Mo2BSi (P63/mmc) / PBEsol+DMFT / calculated band gap 0.00 eV